Computed values

chalcopyrite cadmium germanium diarsenide, (001) surface plane, top layer a half-occupied layer of As, then CdGe, from the bulk band edges by r2SCAN+rVV10 -> VBM depth below vacuum 5.06 eV
Al2SbP (I-42d), (110) surface by DFT-r2SCAN -> VBM depth below vacuum 5.48 eV
SbS2, S-site Bi (next to 1 Sb) in a sheet, 1 out of 20 by BLYP+D3 (remark: doubtful: the cells may differ in a second way, such as a distortion that only some of them made, so their differences needn't come from the stated change) -> VBM depth below vacuum 4.23 eV
Sc3SbO7 (C2221, No. 20), (110) surface plane, top layer a half-occupied layer of O, then 2 O, O, Sc2Sb2, O, 2 O, 2 O and O, from the bulk band edges by DFT-HSE06 -> VBM depth below vacuum 7.78 eV